First-principles data

According to r2SCAN, CrTe3 (P21/c) has a ΔHf of -0.29 eV atom⁻¹. At the r2SCAN level, Ca5In3 (I4/mcm) shows a first-neighbor distance r(In–In) of 2.86 Å and a distance between the nearest calcium and indium atoms of 3.26 Å.